| formula | space group | method | B0 [GPa] |
|---|---|---|---|
| C7Y4 | P2_1/c | r²SCAN | 121 |
| Al4InNP4 | R3m | PET-MAD-S 1.6+D3(BJ) (machine-learned potential) | 91 |
| Ruddlesden–Popper Sr3Ti2O7 | I4/mmm | r²SCAN | 154 |
| MoSi2Ti3 | Fmm2 | HSE | 182 |
| B2Ca3Pt6Si | R-3m | r²SCAN | 149 |
| Cd4KO12V3 | Cc | r²SCAN | 93 |
| As3Ge2Li | Imm2 | PET-MAD-S 1.6 (machine-learned potential) | 48 |
| Hf6MoAl | I4/mmm | r²SCAN | 122 |
| GeSnSr2Zn2 | P-6m2 | GGA-PBEsol | 46 |
| MoNb | Cmmm | PET-OMAD-S (machine-learned potential) | 202 |
| SeY2Zn | Cmcm | r²SCAN | 74 |
| Y2Au3Ga | Pmm2 | r²SCAN | 98 |
| CrBO3 | R-3c | r2SCAN+U | 214 |
| C4K4NiPt | P-3m1 | r2SCAN+rVV10 | 43 |
| Ga2Hf2Mg | P4/mbm | r²SCAN | 112 |
| Cl4O2PuTl2 | C2/m | r2SCAN+rVV10 | 23 |